Calculated properties

formula & symmetry & case & theory & result & experiment \\
\hline
Nb1 S6 Sn2 & R$\bar{3}$, no. 148 & - & GGA-PBEsol & density of states within about 0.2 eV of the Fermi level 0.273 states/eV per atom & - \\
Mg1 Pd4 Sc2 Sn1 & R$\bar{3}$m, no. 166 & - & r²SCAN & electrons per atom (filled shells, Sc 3d) 1.8; band centre from the Fermi level (filled shells, Sc 3d) -2.58 eV; electrons per atom (filled shells, Pd 4d) 9.4; band centre from the Fermi level (filled shells, Pd 4d) -3.47 eV; electrons per atom (filled shells, Sn 5s) 1.4; band centre from the Fermi level (filled shells, Sn 5s) -8.05 eV & - \\
Cr1 Ir5 Ti6 & Cmmm, no. 65 & - & r²SCAN & shear modulus 91.2 GPa; Young's modulus 242 GPa; Poisson ratio 0.33; density 12.3 g/cm³; hydrostatic bulk modulus 234 GPa; universal anisotropy index 0.17 & - \\
Co3 Cr1 & Pm$\bar{3}$m, no. 221 & - & PBEsol+DMFT & largest lasting moment of a d shell in the paramagnet 0.556 μB; largest instantaneous moment of a d shell 2.114 μB & - \\
MnZr2TiS6 & R3 & - & r²SCAN & log moment slope with log volume 0.61; hydrostatic bulk modulus 81.2 GPa & - \\
InAs0.6875P0.3125/InAs0.5625P0.4375 on InP(110) & - & - & HSE06+SOC & electron barrier from the first layer into the second 0.048 eV; hole barrier from the first layer into the second 0.084 eV; computed first layer's gap 0.660 eV; computed second layer's gap 0.791 eV & - \\
Mn1 Ni1 & Pmmn, no. 59 & - & MEAM (force field) & highest zone-centre vibration of the computed cell 274.1 cm⁻¹ & - \\
cuprostibite (dicopper antimonide) & - & - & r²SCAN & electron phonon coupling lambda 0.32; three lowest branches share of lambda 29 %; superconducting temperature 0.00 K; superconducting temperature anisotropic 0.00 K; Sommerfeld coefficient with phonon enhancement 2.5 mJ/(K² mol of formula units); states of both spins at Fermi level 0.27 per eV per atom & superconducting temperature 0.085 K \\
V1 Zn3 & P4/mmm, no. 123 & - & r²SCAN & mean Bader basin volume (V) 11.7 Å³; mean Bader basin volume (Zn) 14.6 Å³ & - \\
Ag6 Pd2 Pt1 & C2/m, no. 12 & - & GGA-PBEsol & volume 15.9 Å³/atom & - \\
tetragonal ZnSnAs$_{2}$ (110)/cubic BaSnO$_{3}$ (110) & - & - & r2SCAN+rVV10 with HSE06 band edges & valence offset (film less substrate) 3.20 eV; conduction offset (film less substrate) 1.25 eV & - \\
F8 Mn3 Zn1 & C222, no. 21 & - & HSE & sizes of the largest moments within atomic spheres (Mn) 4.29 μB & - \\
La4Ga2Ge5 & P2/m & - & r²SCAN & plasma frequency 2.90 eV; rms Fermi velocity 4.88 ×10⁵ m/s; resistivity times mean free path 30.8 ×10⁻¹⁶ Ω m²; lowest plasma frequency 2.28 eV; highest plasma frequency 3.81 eV; resistivity times mean free path along best axis 20.5 ×10⁻¹⁶ Ω m² & - \\
2H-niobium(IV) telluride & - & neutral tellurium on the niobium site (Te$_\text{Nb}$), calculated in a cell of 24 atoms & r2SCAN+rVV10 & density of states within about 0.4 eV of the Fermi level 0.579 states/eV per atom & - \\
tetragonal Ir$_{3}$Si (001)/cubic Nb$_{3}$Au (100) interface & - & - & r2SCAN+rVV10 & work of separation 5.60 J/m²; shortest distance across 2.56 Å; contact potential 0.80 eV & - \\
Bi2 Pd4 Sb2 Sr3 & P$\bar{3}$m1, no. 164 & neutral missing palladium atom (V$_\text{Pd}$) (3-fold site), supercell size: 44 atoms, reference: pure elements & GGA-PBEsol & formation energy 0.98 eV & - \\
YAu3P2 & C2/m & - & r²SCAN & density 9.85 g/cm³; energy above competing phases 59 meV/atom; cohesive energy 4.14 eV/atom; states at Fermi level 0.14 per eV per atom & - \\
Br6 Cd1 K1 Pu1 & P$\bar{3}$1c, no. 163 & - & r2SCAN+U & magnetisation 0.18 T & - \\
GeO & Pbcm & - & r2SCAN+rVV10 & electron mass (along c) 0.33 m_e; electron mass (along a) 0.62 m_e; electron mass (along b) 0.71 m_e & - \\
OsP$_{4}$ (osmium tetraphosphide) & C222$_{1}$, no. 20 & - & HSE & computed band gap 1.39 eV & OsP4 (r, CdP4 type, P21/c): band gap 0.4 eV (powder, 300 to 500 K, thermal gap, twice the resistivity activation energy, resistivity vs temperature) \\
ScZrPSe & R3m & - & r²SCAN & plasma frequency 2.16 eV; rms Fermi velocity 3.67 ×10⁵ m/s; resistivity times mean free path 43.1 ×10⁻¹⁶ Ω m²; lowest plasma frequency 1.43 eV; highest plasma frequency 2.45 eV; resistivity times mean free path along best axis 34.5 ×10⁻¹⁶ Ω m² & - \\
C4 Hf3 Zr1 & Cmmm, no. 65 & - & r²SCAN & electron-phonon coupling constant λ 0.193; electrons' mean free path at 300 K 22.47 nm & - \\
Cl1 Dy1 S1 & P2$_{1}$/c, no. 14 & T/K = 300 & r²SCAN & cubic forces at classical thermal displacements percent of harmonic 17; four phonon percent of heat carrying phonons scattering 10; tunnelling percent of conductivity 7 & - \\
Al1 Mn1 Y1 & Imma, no. 74 & - & r²SCAN & shear modulus 51.8 GPa; Young's modulus 125 GPa; Poisson ratio 0.20; density 4.69 g/cm³; hydrostatic bulk modulus 69.8 GPa; universal anisotropy index 0.02 & - \\